formula, symmetry, method, unit cell volume (Z = 2) [Å³]
SrRuCuSi2, I-4m2, DFT-r2SCAN, 177.1